{"formula": "BeAu2SiSe4", "sg": "I-42m", "xc": "optPBE-vdW", "conventional cell volume [Å³]": 369.9, "number of atoms in the cell": 16, "volume per atom [Å³]": 23.12}
{"formula": "Co2Cu2Al", "sg": "I4/mmm", "xc": "EAM (force field)", "conventional cell volume (Z = 2) [Å³]": 124.2, "volume per atom [Å³]": 12.42}
{"formula": "ZrVW", "sg": "Imma", "xc": "DFT-r2SCAN", "conventional cell volume [Å³]": 209.4, "number of formula units Z": 4, "volume per atom [Å³]": 17.45}
{"formula": "Rh3Au5", "sg": "I-4m2", "xc": "PET-OMat-S (machine-learned potential)", "conventional cell volume [Å³]": 263.2, "number of atoms in the cell": 16, "volume per atom [Å³]": 16.45}